Calculated properties

We ran r²SCAN on Hf2Ti3N4 in P-3m1 and found that its energy above the convex hull is 65 meV/atom, its cohesive energy of the solid is 6.84 eV atom⁻¹, its total DOS at the Fermi energy is 0.37 per eV per atom, its γ_band is 7.92 mJ/(mol K²), its density is 8.96 g/cc and its spin-orbit-corrected formation energy per atom is -1.731 eV atom⁻¹.

We ran r²SCAN on kiddcreekite Cu6S8SnW and found that its constant-volume heat capacity at 50 K is 106 J/(mol K), its constant-volume heat capacity at 100 K is 216 J/(mol K), its constant-volume heat capacity at 200 K is 325 J/(mol K), its constant-volume heat capacity at 298 K is 362 J/(mol K), its constant-volume heat capacity at 600 K is 389 J/(mol K) and its constant-volume heat capacity at 1000 K is 395 J/(mol K).

We ran r2SCAN+rVV10 on Ga2AlTe3 in C2/m and found that its phonon contribution to the entropy (T = 50 K) is 40.2 J/(mol K), its phonon contribution to the entropy (T = 100 K) is 96.0 J/(mol K), its phonon contribution to the entropy (T = 200 K) is 178.8 J/(mol K), its phonon contribution to the entropy (T = 298 K) is 233.4 J/(mol K), its phonon contribution to the entropy (T = 600 K) is 334.8 J/(mol K) and its phonon contribution to the entropy (T = 1000 K) is 410.4 J/(mol K).

When ErSi2 in I41/amd is calculated with r²SCAN, the energy above the convex hull is 96 meV/atom, the total DOS at the Fermi energy is 0.37 per eV per atom, the γ_band is 2.61 mJ/(mol K²) and the density is 6.62 g/cc. Measurements on ErSi2 (P6/mmm) find a density of 7.257 g/cm³ (X-ray).

When Au8Bi3Ge3 in C2/m, no. 12 is calculated with r²SCAN, the energy above the convex hull is 79 meV/atom, the cohesive energy of the solid is 3.20 eV atom⁻¹, the total DOS at the Fermi energy is 0.41 per eV per atom, the γ_band is 13.4 mJ/(mol K²), the density is 13.21 g/cc and the spin-orbit-corrected formation energy per atom is 0.087 eV atom⁻¹.

We ran r2SCAN+rVV10 on amorphous 69.8ZrO2·26TiO2·4.2Ta2O5 (remark: a learned potential made the glass) and found that its vibrational entropy at room temperature is 2.19 k_B per atom and its E_ZPE is 70.6 meV/atom.

When nickel cobalt sulfide (NiCo2S4) in P4122, no. 91 is calculated with r²SCAN, the energy above the convex hull is 39 meV/atom, the cohesive energy of the solid is 4.20 eV atom⁻¹, the total DOS at the Fermi energy is 0.41 per eV per atom, the γ_band is 6.79 mJ/(mol K²) and the density is 4.79 g/cc.

When intermetallic CaMg3Al2 in C2/m, no. 12 is calculated with r²SCAN, the energy above the convex hull is 100 meV/atom, the cohesive energy of the solid is 2.48 eV atom⁻¹, the total DOS at the Fermi energy is 0.39 per eV per atom, the γ_band is 5.46 mJ/(mol K²) and the density is 2.01 g/cc.

We ran r2SCAN+rVV10 on amorphous 74SiO2·26BaO (remark: a learned potential made the glass) and found that its vibrational entropy at room temperature is 2.16 k_B per atom and its E_ZPE is 91.9 meV/atom.

When intermetallic Sc2Rh4ZnGa in P4/mmm, no. 123 is calculated with r²SCAN, the phonon contribution to the entropy (T = 50 K) is 17.6 J/(mol K), the phonon contribution to the entropy (T = 100 K) is 76.0 J/(mol K), the phonon contribution to the entropy (T = 200 K) is 181.6 J/(mol K), the phonon contribution to the entropy (T = 298 K) is 253.6 J/(mol K), the phonon contribution to the entropy (T = 600 K) is 388.8 J/(mol K) and the phonon contribution to the entropy (T = 1000 K) is 489.6 J/(mol K).

We ran r2SCAN+rVV10 on Y4Sb3Te in Pm-3m and found that its energy above the convex hull is 6 meV/atom, its cohesive energy of the solid is 5.02 eV atom⁻¹, its total DOS at the Fermi energy is 0.24 per eV per atom, its γ_band is 4.48 mJ/(mol K²), its density is 6.00 g/cc and its spin-orbit-corrected formation energy per atom is -1.481 eV atom⁻¹.

We ran r²SCAN on calcium silver silicide (CaAgSi2) in Cmcm, no. 63 and found that its energy above the convex hull is 42 meV/atom, its cohesive energy of the solid is 3.92 eV atom⁻¹, its total DOS at the Fermi energy is 0.22 per eV per atom, its γ_band is 2.12 mJ/(mol K²) and its density is 4.32 g/cc.